DFT results

tetragonal KBa4Bi3O (I4/mcm, tetragonal) was studied in SevenNet-0 (machine-learned potential), where its cell volume (36 atoms) equals 1435 Å³ and its volume per atom equals 39.87 Å³.